First-principles data

According to r2SCAN, non-crystalline W0.62Zr0.21N0.17 (remark: a learned potential made the glass; some cells are partly ordered) has a harmonic vibrational heat capacity per unit mass at 100 K of 0.110 kJ/(kg K), a harmonic vibrational heat capacity per unit mass at 150 K of 0.136 kJ/(kg K), a harmonic vibrational heat capacity per unit mass at 200 K of 0.151 kJ/(kg K), a harmonic vibrational heat capacity per unit mass at 250 K of 0.160 kJ/(kg K), a harmonic vibrational heat capacity per unit mass at 300 K of 0.166 kJ/(kg K) and a harmonic vibrational heat capacity per unit mass at 400 K of 0.173 kJ/(kg K).
According to r2SCAN, a-Co0.69B0.24Zr0.07 (remark: a learned potential made the glass) has a harmonic vibrational heat capacity per unit mass at 100 K of 0.218 kJ/(kg K), a harmonic vibrational heat capacity per unit mass at 150 K of 0.310 kJ/(kg K), a harmonic vibrational heat capacity per unit mass at 200 K of 0.367 kJ/(kg K), a harmonic vibrational heat capacity per unit mass at 250 K of 0.404 kJ/(kg K), a harmonic vibrational heat capacity per unit mass at 300 K of 0.428 kJ/(kg K) and a harmonic vibrational heat capacity per unit mass at 400 K of 0.457 kJ/(kg K).